| Formula | Space group | Case | Functional | Result |
|---|---|---|---|---|
| akimotoite (MgSiO3) | R-3 | at 600 K | r²SCAN | κ_lat (a axis) 13 W/mK; κ_lat (b axis) 13 W/mK; lattice thermal conductivity along [001] 8.9 W/mK |
| B2 Be1 C2 | Pmmn | at 300 K | r²SCAN | lattice thermal conductivity κL 120 W/mK; κ_lat without phonon-isotope scattering 130 W/mK; phonon thermal conductivity κph in grains of size 100 nm 50 W/mK; lattice heat diffusivity 52 mm²/s; volumetric heat capacity at constant volume 2.37 MJ/(m³ K); heat-capacity-weighted phonon–phonon linewidth in per cent of frequency 0.43 |